DFT results

At the DFT (r2SCAN) level, Zn3Hf3N (space group Fd-3m) shows a states at the Fermi level per eV per atom of its element (Hf 5d) of 0.88, a states at the Fermi level per eV per atom of its element (Zn 3d) of 0.017 and a states at the Fermi level per eV per atom of its element (N 2p) of 0.069.

At the DFT (r2SCAN) level, AlZr5Sb2 (space group I4/mcm) shows a states at the Fermi level per eV per atom of its element (Zr 4d) of 0.72, a states at the Fermi level per eV per atom of its element (Al 3p) of 0.12, a states at the Fermi level per eV per atom of its element (Sb 5s) of 0.008 and a states at the Fermi level per eV per atom of its element (Sb 5p) of 0.074.

According to r²SCAN+U+rVV10, Mn2CaRbI8 (space group P-3) has a states at the Fermi level per eV per atom of its element (Ca 3d) of 0.063, a states at the Fermi level per eV per atom of its element (Mn 3d) of 0.24 and a states at the Fermi level per eV per atom of its element (I 5p) of 0.86.

According to DFT (r2SCAN), MoAgZn2 (space group P4/mmm) has a states at the Fermi level per eV per atom of its element (Mo 4d) of 0.67, a states at the Fermi level per eV per atom of its element (Ag 4d) of 0.025 and a states at the Fermi level per eV per atom of its element (Zn 3d) of 0.010.

At the DFT (r2SCAN) level, Sn3Ga3In (space group R-3) shows a states at the Fermi level per eV per atom of its element (In 5s) of 0.082, a states at the Fermi level per eV per atom of its element (In 5p) of 0.28, a states at the Fermi level per eV per atom of its element (Ga 4s) of 0.068, a states at the Fermi level per eV per atom of its element (Ga 4p) of 0.30, a states at the Fermi level per eV per atom of its element (Sn 5s) of 0.091 and a states at the Fermi level per eV per atom of its element (Sn 5p) of 0.38.

According to r²SCAN+rVV10, Y6GaTe3S2 (space group C2/m) has a states at the Fermi level per eV per atom of its element (Y 4d) of 0.63, a states at the Fermi level per eV per atom of its element (Ga 4s) of 0.006, a states at the Fermi level per eV per atom of its element (Ga 4p) of 0.21, a states at the Fermi level per eV per atom of its element (Te 5s) of 0.005, a states at the Fermi level per eV per atom of its element (Te 5p) of 0.093 and a states at the Fermi level per eV per atom of its element (S 3p) of 0.050.

According to DFT (r2SCAN), Sn3PdLa2 (space group Pmm2) has a states at the Fermi level per eV per atom of its element (La 5d) of 0.53, a states at the Fermi level per eV per atom of its element (La 4f) of 0.059, a states at the Fermi level per eV per atom of its element (Pd 4d) of 0.10, a states at the Fermi level per eV per atom of its element (Sn 5s) of 0.038 and a states at the Fermi level per eV per atom of its element (Sn 5p) of 0.16.

According to DFT (r2SCAN), RhSrAsF (space group P4/nmm) has a states at the Fermi level per eV per atom of its element (Sr 4d) of 0.16, a states at the Fermi level per eV per atom of its element (Rh 4d) of 0.64, a states at the Fermi level per eV per atom of its element (As 4s) of 0.006, a states at the Fermi level per eV per atom of its element (As 4p) of 0.40 and a states at the Fermi level per eV per atom of its element (F 2p) of 0.010.

According to DFT (r2SCAN), MnNbHf2 (space group P4/mmm) has a states at the Fermi level per eV per atom of its element (Hf 5d) of 0.98, a states at the Fermi level per eV per atom of its element (Nb 4d) of 1.20 and a states at the Fermi level per eV per atom of its element (Mn 3d) of 0.68.

At the DFT (r2SCAN) level, Ca2Ir4ZnSi3 (space group P-4m2) shows a states at the Fermi level per eV per atom of its element (Ca 3d) of 0.22, a states at the Fermi level per eV per atom of its element (Ir 5d) of 0.29, a states at the Fermi level per eV per atom of its element (Zn 3d) of 0.014 and a states at the Fermi level per eV per atom of its element (Si 3p) of 0.27.

According to DFT (r2SCAN), AuNbHf2 (space group P4/mmm) has a states at the Fermi level per eV per atom of its element (Hf 5d) of 0.86, a states at the Fermi level per eV per atom of its element (Nb 4d) of 1.06 and a states at the Fermi level per eV per atom of its element (Au 5d) of 0.13.

At the r²SCAN+rVV10 level, AgTe2Se (space group I4mm) shows a states at the Fermi level per eV per atom of its element (Ag 4d) of 0.056, a states at the Fermi level per eV per atom of its element (Te 5s) of 0.013, a states at the Fermi level per eV per atom of its element (Te 5p) of 0.31 and a states at the Fermi level per eV per atom of its element (Se 4p) of 0.31.

At the DFT (r2SCAN) level, anti-ThCr2Si2-type Ce2BiO2 (space group I4/mmm) shows a states at the Fermi level per eV per atom of its element (Ce 5d) of 0.14, a states at the Fermi level per eV per atom of its element (Ce 4f) of 2.01, a states at the Fermi level per eV per atom of its element (Bi 6s) of 0.009, a states at the Fermi level per eV per atom of its element (Bi 6p) of 0.66 and a states at the Fermi level per eV per atom of its element (O 2p) of 0.039.

At the DFT (r2SCAN) level, FeCr4 (space group C2/m) shows a states at the Fermi level per eV per atom of its element (Cr 3d) of 0.033 and a states at the Fermi level per eV per atom of its element (Fe 3d) of 0.18.

According to DFT (r2SCAN), Mn2MgB6 (space group Immm) has a states at the Fermi level per eV per atom of its element (Mn 3d) of 0.78 and a states at the Fermi level per eV per atom of its element (B 2p) of 0.14.

At the DFT (r2SCAN) level, ScY12C7 (space group R-3) shows a states at the Fermi level per eV per atom of its element (Y 4d) of 0.50, a states at the Fermi level per eV per atom of its element (Sc 3d) of 0.44 and a states at the Fermi level per eV per atom of its element (C 2p) of 0.092.